Simulation summary

According to vdW-DF-cx, geversite (PtSb<sub>2</sub>) has a volume of the conventional unit cell (12 atoms) of 272.4 Å³.
According to r2SCAN, Be2Al (P63/mmc) has a unit cell volume of 124.0 Å³ and a number of atoms in the cell of 12.
At the r2SCAN level, Ta5Ru3 (R-3m) shows a volume of the unit cell (hexagonal axes, Z = 3) of 387.6 Å³ and a volume per atom of 16.15 Å³.
According to r2SCAN, Ni<sub>5</sub>As<sub>4</sub>Te<sub>2</sub> (P-3m1) has a cell volume V (Z = 1) of 189.5 Å³.
According to PBE+D3(BJ), MoVTi<sub>2</sub>S<sub>8</sub> (P3m1) has a unit-cell volume (Z = 1) of 210.9 Å³.
At the PET-OMAD-S (machine-learned potential) level, Ta<sub>4</sub>Ti (R-3m) shows a unit cell volume (hexagonal axes) of 260.7 Å³ and a number of atoms in the cell of 15.
According to PBEsol, Na2PbGeS4 (I-42m) has a cell volume (16 atoms) of 378.1 Å³.
At the PBEsol level, Bi<sub>2</sub>O<sub>3</sub> (R-3c) shows a unit cell volume (hexagonal axes) of 478.6 Å³ and a number of atoms in the cell of 30.
According to r2SCAN, Ti5Ni6Al (Immm) has a unit cell volume of 312.8 Å³ and a number of formula units Z of 2.
According to r2SCAN, InLi<sub>3</sub>Cl<sub>6</sub> (C2) has a unit cell volume (Z = 2) of 439.8 Å³.
At the PBEsol level, Zn<sub>2</sub>STe (P3m1) shows a unit cell volume (12 atoms) of 280.8 Å³ and a volume per atom of 23.40 Å³.
At the PBE level, SiGeO<sub>4</sub> (P2<sub>1</sub>/c) shows a conventional cell volume of 106.4 Å³ and a number of atoms in the cell of 12.